{"compound": "Nb3AlCN3", "space_group": "Pmm2", "method": "DFT-PBE", "unit cell volume (Z = 1) [Å³]": 83.85}